Simulation summary

Compound	Space group	Functional	Energy of formation [eV/atom]
rhombohedral U3AsN4	R-3m, #166	r²SCAN	-1.58
hexagonal MoCrC2 (molybdenum chromium carbide)	P-6m2, #187	r²SCAN	0.03